DFT results

Q: What does r2SCAN give for CuRh2Sn4 (R-3m, no. 166)?
A: The plasma frequency ωp is 5.94 eV, the root mean square (RMS) electron velocity on the Fermi surface is 8.58 ×10⁵ m/s, the ρ·λ is 12.2 ×10⁻¹⁶ Ω m², the ωp,min is 4.35 eV, the largest principal value of ωp is 6.59 eV and the ρλ product along the best axis is 9.87 ×10⁻¹⁶ Ω m².

Q: What does r2SCAN give for CGaTa2 (R-3m, no. 166)?
A: The plasma frequency ωp is 5.31 eV, the root mean square (RMS) electron velocity on the Fermi surface is 5.92 ×10⁵ m/s, the ρ·λ is 11.2 ×10⁻¹⁶ Ω m², the ωp,min is 5.13 eV, the largest principal value of ωp is 5.40 eV and the ρλ product along the best axis is 10.7 ×10⁻¹⁶ Ω m².

Task: estimate the r2SCAN result for IrLa8Sn2 (C2/m, no. 12).
Answer: plasma frequency ωp 2.06 eV, root mean square (RMS) electron velocity on the Fermi surface 2.27 ×10⁵ m/s, ρ·λ 28.7 ×10⁻¹⁶ Ω m², ωp,min 1.92 eV, largest principal value of ωp 2.27 eV and ρλ product along the best axis 25.2 ×10⁻¹⁶ Ω m²

Task: estimate the r2SCAN result for C5Nb5Sc (C2/m, no. 12).
Answer: plasma frequency ωp 3.17 eV, root mean square (RMS) electron velocity on the Fermi surface 3.79 ×10⁵ m/s, ρ·λ 20.2 ×10⁻¹⁶ Ω m², ωp,min 2.99 eV, largest principal value of ωp 3.47 eV and ρλ product along the best axis 17.0 ×10⁻¹⁶ Ω m²

Q: What does r2SCAN give for FeMnNi4 (C2/m, no. 12)?
A: The plasma frequency ωp is 5.46 eV, the root mean square (RMS) electron velocity on the Fermi surface is 4.91 ×10⁵ m/s, the ρ·λ is 10.8 ×10⁻¹⁶ Ω m², the ωp,min is 5.30 eV, the largest principal value of ωp is 5.65 eV and the ρλ product along the best axis is 10.3 ×10⁻¹⁶ Ω m².

Q: What does r2SCAN give for CaCu6Ga6 (Immm, no. 71)?
A: The plasma frequency ωp is 5.27 eV, the root mean square (RMS) electron velocity on the Fermi surface is 7.36 ×10⁵ m/s, the ρ·λ is 13.9 ×10⁻¹⁶ Ω m², the ωp,min is 4.63 eV, the largest principal value of ωp is 6.00 eV and the ρλ product along the best axis is 11.4 ×10⁻¹⁶ Ω m².

Q: What does r2SCAN give for Nb6VNi (I4/mmm)?
A: The plasma frequency ωp is 3.89 eV, the root mean square (RMS) electron velocity on the Fermi surface is 3.35 ×10⁵ m/s, the ρ·λ is 12.1 ×10⁻¹⁶ Ω m², the ωp,min is 2.97 eV, the largest principal value of ωp is 4.28 eV and the ρλ product along the best axis is 10.2 ×10⁻¹⁶ Ω m².

Q: What does r2SCAN give for Cu2Pd2Pt3 (C2/m, no. 12)?
A: The plasma frequency ωp is 4.41 eV, the root mean square (RMS) electron velocity on the Fermi surface is 3.14 ×10⁵ m/s, the ρ·λ is 9.04 ×10⁻¹⁶ Ω m², the ωp,min is 3.41 eV, the largest principal value of ωp is 5.68 eV and the ρλ product along the best axis is 5.73 ×10⁻¹⁶ Ω m².

Q: What does r2SCAN give for RhTa6Ti (Amm2, no. 38)?
A: The plasma frequency ωp is 5.83 eV, the root mean square (RMS) electron velocity on the Fermi surface is 5.05 ×10⁵ m/s, the ρ·λ is 7.77 ×10⁻¹⁶ Ω m², the ωp,min is 5.67 eV, the largest principal value of ωp is 6.11 eV and the ρλ product along the best axis is 6.82 ×10⁻¹⁶ Ω m².

Task: estimate the r2SCAN result for CaLa2In2 (P4/mbm).
Answer: plasma frequency ωp 1.98 eV, root mean square (RMS) electron velocity on the Fermi surface 2.61 ×10⁵ m/s, ρ·λ 34.2 ×10⁻¹⁶ Ω m², ωp,min 1.38 eV, largest principal value of ωp 2.82 eV and ρλ product along the best axis 17.4 ×10⁻¹⁶ Ω m²

Task: estimate the r2SCAN result for Cu2Mg2Sn2Sr (R-3m, no. 166).
Answer: plasma frequency ωp 3.96 eV, root mean square (RMS) electron velocity on the Fermi surface 7.67 ×10⁵ m/s, ρ·λ 24.6 ×10⁻¹⁶ Ω m², ωp,min 3.12 eV, largest principal value of ωp 4.32 eV and ρλ product along the best axis 20.9 ×10⁻¹⁶ Ω m²

Q: What does r2SCAN give for Ge6Ir7Sc4 (Im-3m, no. 229)?
A: The plasma frequency ωp is 2.58 eV, the root mean square (RMS) electron velocity on the Fermi surface is 3.23 ×10⁵ m/s and the ρ·λ is 25.4 ×10⁻¹⁶ Ω m².